Calculated properties

According to DFT (r2SCAN), B$_6$Nb$_2$Ta (space group P6/mmm, no. 191) has an energy above hull of 24 meV/atom, a cohesive energy of 7.17 eV/atom, a states at Fermi level of 0.32 per eV per atom, an unenhanced Sommerfeld coefficient of 6.75 mJ/(mol K²), a density of 8.66 g/cm³ and a formation energy with spin-orbit coupling of -0.729 eV/atom. According to DFT (r2SCAN), Ga$_5$Rh$_9$Y$_4$ (space group R$\bar{3}$m, no. 166) has an energy above hull of 0.0 meV/atom, a cohesive energy of 5.31 eV/atom, a states at Fermi level of 0.47 per eV per atom, an unenhanced Sommerfeld coefficient of 20.0 mJ/(mol K²) and a density of 8.82 g/cm³. According to DFT (r2SCAN), AsHfNi$_5$ (space group P4/mmm, no. 123) has an energy above hull of 53 meV/atom, a cohesive energy of 5.00 eV/atom, a states at Fermi level of 0.54 per eV per atom, an unenhanced Sommerfeld coefficient of 8.96 mJ/(mol K²), a density of 10.04 g/cm³ and a formation energy with spin-orbit coupling of -0.356 eV/atom. According to DFT (r2SCAN), As$_2$CaCu$_4$ (space group P4$_2$/mnm, no. 136) has an energy above hull of 0.0 meV/atom, a cohesive energy of 3.77 eV/atom, a states at Fermi level of 0.19 per eV per atom, an unenhanced Sommerfeld coefficient of 3.15 mJ/(mol K²) and a density of 6.82 g/cm³.